Computed values

CaV2O4 (P21/c), (001) surface, ending in Ca over O by r2SCAN+U → on-site magnetic moment μ of the outermost V atoms 1.46 μB
Na2LaPuO6 (P21/c) by hybrid DFT (HSE06) → calculated E_gap 3.33 eV